{"formula": "PrNiC2", "sg": "Amm2", "xc": "DFT-r2SCAN", "remark": "4f levels left out", "calculated band gap [eV]": 0.00}
{"formula": "Ba2CdB2O6", "case": "(100) film, about 8 Å thick, with Ca for the outermost Ba", "xc": "DFT-HSE06", "calculated band gap [eV]": 4.06}